Simulation summary

Calculations on MnV4W in P2/m with r2SCAN yield a normalized volume derivative of the magnetic moment, (V/M)(dM/dV) of 4.51. Calculations on AuNi6Zn2 in C2/m with r2SCAN yield a normalized volume derivative of the magnetic moment, (V/M)(dM/dV) of 3.10 and a bulk modulus under hydrostatic loading of 181 GPa. Calculations on La3Mn2N6 in I4/mmm with r2SCAN yield a normalized volume derivative of the magnetic moment, (V/M)(dM/dV) of 0.55 and a bulk modulus under hydrostatic loading of 159 GPa. With r²SCAN+rVV10, we obtain for PdVTe4 in Cm a normalized volume derivative of the magnetic moment, (V/M)(dM/dV) of 0.12 and a bulk modulus under hydrostatic loading of 30.2 GPa. With r2SCAN, we obtain for AsCo2P in P21/m a normalized volume derivative of the magnetic moment, (V/M)(dM/dV) of 1.99 and a bulk modulus under hydrostatic loading of 175 GPa. With r²SCAN+U, we obtain for FeNiO6Si2 in C2/c a normalized volume derivative of the magnetic moment, (V/M)(dM/dV) of 0.01 and a bulk modulus under hydrostatic loading of 89.8 GPa. With r2SCAN, we obtain for Zr5Al3 in P63/mcm a normalized volume derivative of the magnetic moment, (V/M)(dM/dV) of 5.69 and a bulk modulus under hydrostatic loading of 95.7 GPa. Calculations on BaGeRh in P4/nmm with r²SCAN+rVV10 yield a normalized volume derivative of the magnetic moment, (V/M)(dM/dV) of -1.71 and a bulk modulus under hydrostatic loading of 25.4 GPa. Calculations on Al4Ni15Sn in P4/mmm with r2SCAN yield a normalized volume derivative of the magnetic moment, (V/M)(dM/dV) of 1.10 and a bulk modulus under hydrostatic loading of 198 GPa. Calculations on BiMnO5P in P-1 with r²SCAN+U yield a normalized volume derivative of the magnetic moment, (V/M)(dM/dV) of 0.03 and a bulk modulus under hydrostatic loading of 63.7 GPa. With r2SCAN, we obtain for Cu2Rh7Sr3 in R-3m a normalized volume derivative of the magnetic moment, (V/M)(dM/dV) of 3.78 and a bulk modulus under hydrostatic loading of 125 GPa. With r2SCAN, we obtain for CoMnRhTi in F-43m a normalized volume derivative of the magnetic moment, (V/M)(dM/dV) of 0.90 and a bulk modulus under hydrostatic loading of 174 GPa.